* monoclinic NaHfO₅P [#15]: r²SCAN shifted to the HSE06 gap absorption threshold for vertical transitions at α = 1 μm⁻¹ 6.72 eV, calculated absorption onset relative to the band gap 0.34 eV, absorption threshold for vertical transitions at α = 10 μm⁻¹ 6.90 eV, absorption coefficient at 589 nm from direct transitions 0.00 per μm, ideal solar conversion efficiency of a 0.5 micron thick PV cell without phonon-assisted absorption 0.0 %